NiBe3 (Fm-3m)
functional: r²SCAN
theoretical E_g: 0.00 eV

CsRbAl2S4 (C2), -3% uniaxial strain along [010], other dimensions held
functional: MS0
strain-induced change in total energy: 2.531 meV per atom
uniaxial stress σ (positive in tension): -0.823 GPa

In2GaAs3 (C222_1), (110) facet, 5.7 Å thick
functional: r²SCAN
E_vac − E_CBM: 3.91 eV

Sr5Mn5O13 (P4/m), at 600 K
functional: r2SCAN+U
median mean free path Λ of thermal energy carriers: 12 nm
κ-weighted median phonon speed: 3.5 km/s
median phonon lifetime (heat-carrying modes): 3.6 ps

Cu2CdSnSeTe3 (Ama2)
functional: r²SCAN
lattice parameter a: 8.719 Å
b lattice parameter: 8.697 Å
length of lattice vector c: 12.17 Å
mass density: 5.904 g/cm³
average nearest-neighbor distance: 2.562 Å

Li2Co3NbO8 (R-3m)
functional: HSE
theoretical E_g^dir: 3.65 eV

KSrVSe4 (P2_1/m)
functional: r2SCAN+rVV10
energy separation between the two highest valence bands: 0.07 eV

Cr4O2SeS (Pm)
functional: r²SCAN
density of states effective mass for electrons: 4.5 m0
conduction band effective density of states N_c at room temperature: 2.4e+20 cm^-3
ΔE to next CB (same spin): 0.12 eV
m_h: 2.3 m0
valence-band density-of-states effective mass: 3.2 m0
effective valence band density of states (300 K): 1.4e+20 cm^-3

CsV2AsO8 (P-3)
functional: HSE
theoretical E_g: 4.23 eV

BaAg4Al6 (P-6m2)
functional: r²SCAN
G-modulus: 37.0 GPa
modulus of elasticity: 95.8 GPa
Poisson's ratio ν: 0.29
mass density: 5.70 g/cm³
bulk modulus B: 77.6 GPa
universal anisotropy: 0.11

MgGe0.25Si0.75As2 (I-42d), random alloy
functional: HSE
theoretical energy gap including spin-orbit interaction: 1.79 eV

HfPdAgAl (F-43m)
functional: r²SCAN
450 nm reflectance: 39 %
550 nm reflectance: 40 %
633 nm reflectance: 53 %
650 nm reflectance: 55 %

Cu2Zn3 (Fdd2), (100) facet, 4.3 Å thick
functional: HSE
workfunction: 4.45 eV

Y4InC2S (P-6m2)
functional: r²SCAN
formation energy: -1.02 eV/atom

Na2La2SbCl5 (I4/mmm), at 1 GPa
functional: revPBE0
theoretical E_g: 1.03 eV

AgInSiS4 (I-4)
functional: r²SCAN
elastic constant C16: -0.5 GPa

amorphous La0.7Nb0.3O1.8 on GaN
functional: dielectric-dependent PBE0
remark: a learned potential made the glass
theoretical E_g (insulator): 5.379 eV

Y6WO12 (R-3), [0001] axis strained uniaxially by -2.4%
functional: GGA-PBEsol
minimum optical phonon frequency ω_min at the Γ point (imaginary modes negative): 109.5 cm-1

Cs2TlCd2F7 (I4/mmm)
functional: r²SCAN
conduction-band effective mass: 0.61 m0

Co2AlPb2 (P-3m1)
functional: MS0
atomic volume: 18.6 Å3/atom

NpSnBr6 (C2/m)
functional: r2SCAN+rVV10 shifted to the HSE06 gap
long-wavelength refractive index: 2.17
electronic dielectric constant: 4.72
RI at 589 nm: 2.47
double refraction at long wavelengths: 0.256
birefringence at 589 nm: 0.721
optical absorption edge at 1 μm⁻¹ (direct transitions only): 1.93 eV

BaBiRuO6 (P312)
functional: HSE
theoretical E_g^dir: 2.18 eV

cubic barium fluoride (111)/fcc nickel (111) stack
functional: r2SCAN+rVV10
remark: this method missed its lab check
film-normal component of the film material's bulk static dielectric tensor: 7.33
high-frequency relative permittivity ε_∞ of the film's bulk crystal along the interface normal: 2.30

interface of GaSb0.875As0.125 with Ga0.875In0.125Sb, strained to GaSb (001)
functional: HSE06 + spin-orbit coupling
CBO (Ga0.875In0.125Sb relative to GaSb0.875As0.125): 0.076 eV
VBO (GaSb0.875As0.125 relative to Ga0.875In0.125Sb): -0.061 eV
theoretical band gap of GaSb0.875As0.125: 0.438 eV
theoretical band gap of Ga0.875In0.125Sb: 0.453 eV